DFT results

Crystal & Space group & Theory & Unit cell volume [Å³] & Number of atoms in the cell \\
\hline
AlCsS$_{2}$ & C2/c & r2SCAN+rVV10 & 481.0 & 16 \\